{"compound": "Ti2GaB2", "space_group": "P-6m2", "method": "DFT-r2SCAN", "unit cell volume [Å³]": 59.20, "number of formula units Z": 1}
{"compound": "CdHgTe₂", "space_group": "#8", "method": "PET-OMat-S+D3(BJ) (machine-learned potential)", "unit cell volume [Å³]": 559.5, "number of formula units Z": 4}
{"compound": "CoCu₂Ba₂O₂Se₂", "space_group": "#139", "method": "PET-OMat-S (machine-learned potential)", "remark": "doubtful: it relaxed to a cell whose proportions differ from the given one's by over 8%", "unit cell volume (Z = 2) [Å³]": 340.4}
{"compound": "Hf₃PbO₈", "space_group": "#3", "method": "DFT-HSE06", "unit cell volume (12 atoms) [Å³]": 150.8, "volume per atom [Å³]": 12.57}
{"compound": "ThAg₂Na₂S₄", "space_group": "#12", "method": "PET-OMat-S (machine-learned potential)", "unit cell volume (Z = 2) [Å³]": 424.6}
{"compound": "TaAgTlKSe₄", "space_group": "#23", "method": "r²SCAN+D3(BJ)-ATM", "unit cell volume (Z = 2) [Å³]": 434.5}
{"compound": "CaIrInGa2Al", "space_group": "Pmma", "method": "r²SCAN+SOC", "unit cell volume [Å³]": 232.5, "number of formula units Z": 2, "volume per atom [Å³]": 19.38}
{"compound": "Sn₂PbMgTe₄", "space_group": "#10", "method": "DFT-r2SCAN", "unit cell volume (8 atoms) [Å³]": 253.4, "volume per atom [Å³]": 31.67}
{"compound": "Cs3MoO3", "space_group": "C2/m", "method": "DFT-r2SCAN", "unit cell volume (Z = 4) [Å³]": 675.6}
{"compound": "Au3Sn", "space_group": "Fm-3m", "method": "PET-OMat-S (machine-learned potential)", "unit cell volume [Å³]": 316.6, "number of formula units Z": 4, "volume per atom [Å³]": 19.79}
{"compound": "NaCs₂SbCl₆ double perovskite", "space_group": "#225", "method": "r²SCAN+rVV10", "unit cell volume (40 atoms) [Å³]": 1213}
{"compound": "B₄P₂BiSb", "space_group": "#115", "method": "PBEsol+D3", "unit cell volume (Z = 1) [Å³]": 119.7}
{"compound": "SiC", "space_group": "P3m1", "method": "DFT-PBEsol", "unit cell volume (6 atoms) [Å³]": 61.89}
{"compound": "Ge₄C", "space_group": "#166", "method": "DFT-PBEsol", "unit cell volume (hexagonal axes, 30 atoms) [Å³]": 550.2}
{"compound": "CuPd₂Lu₅", "space_group": "#140", "method": "DFT-r2SCAN", "unit cell volume [Å³]": 731.8, "number of formula units Z": 4}
{"compound": "beta-HgS", "space_group": "#216", "method": "vdW-DF3-opt2", "unit cell volume (Z = 4) [Å³]": 210.4}
{"compound": "CrBaNaF₆", "space_group": "#149", "method": "r²SCAN+U", "unit cell volume [Å³]": 145.2, "number of formula units Z": 1}
{"compound": "ZrLi₂P₂", "space_group": "#164", "method": "r²SCAN+rVV10", "unit cell volume (Z = 1) [Å³]": 84.65, "volume per atom [Å³]": 16.93}
{"compound": "PtLi", "space_group": "#187", "method": "DFT-PBEsol", "unit cell volume [Å³]": 26.90, "number of atoms in the cell": 2, "volume per atom [Å³]": 13.45}
{"compound": "Hf₄C₃", "space_group": "#221", "method": "DFT-r2SCAN", "unit cell volume (Z = 1) [Å³]": 98.70, "volume per atom [Å³]": 14.10}
{"compound": "Ta5C4", "space_group": "I4/m", "method": "DFT-r2SCAN", "unit cell volume [Å³]": 217.8, "number of atoms in the cell": 18, "volume per atom [Å³]": 12.10}
{"compound": "ZrHfN₂", "space_group": "#187", "method": "PW91", "unit cell volume [Å³]": 47.72, "number of formula units Z": 1}
{"compound": "SnSi₄Ge₅", "space_group": "#8", "method": "DFT-PBE", "unit cell volume [Å³]": 465.7, "number of formula units Z": 2}
{"compound": "cubic CdCsCl₃", "method": "optB88-vdW", "unit cell volume [Å³]": 148.6, "number of formula units Z": 1, "volume per atom [Å³]": 29.72}
{"compound": "PbTaSe2", "space_group": "P-6m2", "method": "B3LYP", "unit cell volume (4 atoms) [Å³]": 102.8}
{"compound": "Al₃InP₂Sb₂", "space_group": "#8", "method": "PET-MAD-S 1.6 (machine-learned potential)", "unit cell volume [Å³]": 416.9, "number of formula units Z": 2, "volume per atom [Å³]": 26.06}
{"compound": "V₄Tm₉P", "space_group": "#194", "method": "DFT-PBE", "unit cell volume [Å³]": 668.4, "number of formula units Z": 2, "volume per atom [Å³]": 23.87}
{"compound": "Zn₄Mg₃S₅Se₂", "space_group": "#160", "method": "SCAN+rVV10", "remark": "doubtful: the cell isn't fully relaxed", "unit cell volume (hexagonal axes, Z = 3) [Å³]": 899.7}
{"compound": "AgTiVO5", "space_group": "P21/c", "method": "DFT-r2SCAN", "unit cell volume (Z = 4) [Å³]": 406.4}
{"compound": "GaAuSe₂", "space_group": "#72", "method": "r²SCAN+D3(BJ)", "unit cell volume [Å³]": 367.0, "number of atoms in the cell": 16}
{"compound": "Al₅Cu₂NiCo₂", "space_group": "#8", "method": "DFT-r2SCAN", "unit cell volume (Z = 2) [Å³]": 259.7}
{"compound": "rutile GeO₂", "method": "DFT-r2SCAN", "unit cell volume (6 atoms) [Å³]": 55.91, "volume per atom [Å³]": 9.318}